Calculated properties

TlErSe2 in R-3m, at 300 K by r²SCAN+rVV10 -> third-order force as a percentage of the second-order force for classical thermal displacements 21, Γ_4ph as a percentage of Γ_total for heat-carrying phonons 21, 100 × κ_C/(κ_P + κ_C) 4